Calculated properties

Within HSE06, Ga on Hf's site next to Sr on Hf's site in HfZrO4 (Pc) (an ordered alloy) (remark: shallow levels aren't counted) is found to have a most negative thermodynamically stable charge state of -3 e.